Calculated properties

* CuCa3Sr (space group P2_1/m): DFT (r2SCAN) E_coh 2.39 eV per atom, volumetric mass density 2.32 g/cm3
* ordered Ba0.25Sr0.5Ca0.25 (space group Pmm2): DFT (r2SCAN) E_coh 1.90 eV per atom, volumetric mass density 2.65 g/cm3